DFT results

formula, symmetry, functional, net magnetic moment [μB/atom], expt.
iron scandium selenide (FeScSe3), Ibam, r2SCAN+rVV10, 0.00, -
Gd3RuO7, Cmc21, r2SCAN, 0.64, -
inverse spinel nickel ferrite, Imma, PBEsol, 0.27, "NiFe2O4 (spinel, Fd-3m): saturation moment per atom 0.329 μB (low temperature)"
magnesium manganese fluoride (MgMnF4), Cm, r2SCAN+U, 0.00, -